* monoclinic PaCo2Rb2O6 (Cm): r2SCAN+U total spin moment 1.00 μB/formula unit
* tetragonal CuFe2MnN (P4/mmm): DFT (LDA) total spin moment 5.98 μB/formula unit
* CoNiCuAl (P4mm): r2SCAN+rVV10 (remark: another spin order may be lower) total spin moment 1.91 μB/formula unit
* monoclinic PtYF7 (P21/c): r2SCAN0 total spin moment 0.00 μB/formula unit
* orthorhombic In7Co2Zr3 (Cmmm): DFT-r2SCAN total spin moment 0.00 μB/formula unit
* tetragonal Mn2Mg2N (P4/mmm): DFT-PBE (remark: not the ground state) total spin moment 4.49 μB/formula unit
* monoclinic PtSn2VS8 (P2/m): OFR2 (remark: another spin order may be lower) total spin moment 1.02 μB/formula unit
* trigonal Hg3Mn3S4Te2 (P3m1): DFT-r2SCAN (remark: another spin order may be lower) total spin moment 14.98 μB/formula unit
* rhombohedral IrCsF6 (R-3m): DFT-HSE06 (remark: another spin order may be lower) total spin moment 2.0 μB/formula unit
* alpha-Ga4GeO8 (C2/m): DFT-r2SCAN total spin moment 0.00 μB/formula unit
* orthorhombic CdAsP (I212121): DFT-r2SCAN total spin moment 0.00 μB/formula unit
* spinel Y2CaS4: DFT-r2SCAN total spin moment 0.00 μB/formula unit